AuScGe (P63mc) was studied in PBEsol, quasi-harmonic to first order, at constant pressure, with the electrons' part, if any, where its heat capacity at constant pressure at 300 K by PBEsol equals 73.2 J/(mol K). Within PBEsol, quasi-harmonic to first order, at constant pressure, with the electrons' part, if any, Sc7Ge2Te2 (Imm2) is found to have a heat capacity at constant pressure at 300 K by PBEsol of 272 J/(mol K). Within PBEsol, quasi-harmonic to first order, at constant pressure, with the electrons' part, if any, Ca2Al3O6 (I-43m) is found to have a heat capacity at constant pressure at 300 K by PBEsol of 196 J/(mol K). Within PBEsol, quasi-harmonic to first order, at constant pressure, with the electrons' part, if any, Be8Ni4Co (R-3m) is found to have a heat capacity at constant pressure at 300 K by PBEsol of 251 J/(mol K). Within PBEsol, quasi-harmonic to first order, at constant pressure, with the electrons' part, if any, TbReCo (Imma) is found to have a heat capacity at constant pressure at 300 K by PBEsol of 75.0 J/(mol K). Within PBEsol, quasi-harmonic to first order, at constant pressure, with the electrons' part, if any, La3Si6N11 (P4bm) is found to have a heat capacity at constant pressure at 300 K by PBEsol of 322 J/(mol K). Within PBEsol, quasi-harmonic to first order, at constant pressure, with the electrons' part, if any, Os4CoWSc2B2 (P4/mbm) is found to have a heat capacity at constant pressure at 300 K by PBEsol of 223 J/(mol K).